BaCuGe3 (space group Fmm2, no. 42) | GGA-PBEsol | electronic DOS in a window of about ±0.4 eV centered on the Fermi energy 0.246 states/eV per atom
TmFe2Si2 (space group I4/mmm) | r²SCAN (remark: 4f moments left out) | largest site-resolved magnetic moment 2.56 Bohr magnetons | μ_0M 0.76 T | Fermi-level spin polarization magnitude 7 % | energetic preference for ferromagnetism over the lowest-lying alternative ordering 41 meV per magnetic atom
ThWB4 (space group Cmmm) | r²SCAN | G-modulus 200 GPa | modulus of elasticity 467 GPa | Poisson's ratio σ 0.17 | density ρ 11.2 g/cm3 | bulk modulus 235 GPa | A^U 0.15; vs lab value: density = 11.25 g/cm³ (X-ray density, X-ray diffraction)
AgAsP2Se6 (space group R-3, no. 148) | r²SCAN+rVV10 | electron band mass 1.10 mₑ
Cs4Ga2Se5 (space group P-1), at 300 K | r²SCAN+rVV10 | κ_L along a 0.28 W m-1 K-1 | lattice contribution to the b-axis thermal conductivity 0.46 W m-1 K-1 | lattice thermal conductivity along the c axis 0.39 W m-1 K-1
Au4Ag3 (space group Immm, no. 71), (110) slab, film 11.7 angstroms in thickness | HSE | theoretical VBM–CBM gap 0.00 eV
NaUO3Cl (space group P21/m, no. 11) | r²SCAN+rVV10 | hull distance 22 meV/atom | cohesive energy 5.69 eV/atom | density ρ 5.36 g/cm3 | formation energy per atom including spin-orbit coupling -2.878 eV/atom
CuGa2AsS2 (space group I-4m2, no. 119), copper vacancy defect, growth conditions giving the lowest defect formation energy | r²SCAN with HSE06 band edges | formation energy E_f of the defect with charge 0 for a Fermi level at the top of the valence band 0.82 eV | formation energy E_f of the defect with charge -1 for a Fermi level at the top of the valence band 0.90 eV